PrAlO3 [R-3c]
functional: MACE-MPA-0 (machine-learned potential)
volume of the unit cell (hexagonal axes, Z = 6): 329.7 Å³

TeSeF [P-1, #2]
functional: r2SCAN+rVV10
volume of the unit cell (6 atoms): 133.3 Å³